{"formula": "ZrCrB2", "sg": "Amm2", "xc": "DFT (r2SCAN)", "elastic tensor component C44 [GPa]": 161, "elastic tensor component C55 [GPa]": 161, "elastic tensor component C66 [GPa]": 192}
{"formula": "SrMg2Cu2", "sg": "C2/m", "xc": "DFT (r2SCAN)", "elastic tensor component C11 [GPa]": 64.5, "elastic tensor component C12 [GPa]": 26.4, "elastic tensor component C13 [GPa]": 23.4, "elastic tensor component C22 [GPa]": 64.2, "elastic tensor component C23 [GPa]": 32.3, "elastic tensor component C33 [GPa]": 75.2}
{"formula": "Ga2SiF6", "sg": "Pnnm", "xc": "DFT (r2SCAN)", "elastic tensor component C11 [GPa]": 21.6, "elastic tensor component C12 [GPa]": 5.1, "elastic tensor component C13 [GPa]": 9.7, "elastic tensor component C22 [GPa]": 21.3, "elastic tensor component C23 [GPa]": 13.1, "elastic tensor component C33 [GPa]": 34.1}
{"formula": "Ti2VO4", "sg": "Fdd2", "xc": "r2SCAN+U", "elastic tensor component C11 [GPa]": 279, "elastic tensor component C12 [GPa]": 131, "elastic tensor component C13 [GPa]": 142, "elastic tensor component C22 [GPa]": 215, "elastic tensor component C23 [GPa]": 104, "elastic tensor component C33 [GPa]": 384}
{"formula": "MnO(SO4)", "sg": "C2/c", "xc": "r2SCAN+U", "elastic tensor component C44 [GPa]": 46.1, "elastic tensor component C55 [GPa]": 108, "elastic tensor component C66 [GPa]": 44.5, "elastic tensor component C15 [GPa]": 19.7, "elastic tensor component C25 [GPa]": 25.4, "elastic tensor component C35 [GPa]": -29.5}
{"formula": "Fe3Co", "sg": "C2/m", "xc": "DFT (r2SCAN)", "elastic tensor component C46 [GPa]": -14.1}
{"formula": "ZrTiW", "sg": "Imma", "xc": "DFT (r2SCAN)", "elastic tensor component C11 [GPa]": 280, "elastic tensor component C12 [GPa]": 97.9, "elastic tensor component C13 [GPa]": 139, "elastic tensor component C22 [GPa]": 208, "elastic tensor component C23 [GPa]": 123, "elastic tensor component C33 [GPa]": 201}
{"formula": "La2Rh3As", "sg": "R-3m", "xc": "DFT (r2SCAN)", "elastic tensor component C11 [GPa]": 203, "elastic tensor component C12 [GPa]": 71.4, "elastic tensor component C13 [GPa]": 105, "elastic tensor component C33 [GPa]": 236, "elastic tensor component C44 [GPa]": 1.6, "elastic tensor component C14 [GPa]": -2.1}